Calculated properties

WMnCo2 [F-43m]; r2SCAN; cell volume (16 atoms): 201.4 Å³; volume per atom: 12.59 Å³